Simulation summary

DFT-r2SCAN predicts that ZrCu2Sr2S5 (space group C2/m) has a calculated Kane parameter Ep for the transition across the lowest direct bandgap of 0.02 eV.

r2SCAN+rVV10 predicts that Ti2BaO5 (space group C2) (gap: HSE06, wavelength: 589, thickness: 500) has a calculated Kane parameter Ep for the transition across the lowest direct bandgap of 0.05 eV.

DFT-r2SCAN gives ZrMo6S8 (space group P-1) a calculated Kane parameter Ep for the transition across the lowest direct bandgap of 0.11 eV.

DFT-r2SCAN gives BaAlBO3F2 (space group P-62c) a calculated Kane parameter Ep for the transition across the lowest direct bandgap of 0.00 eV.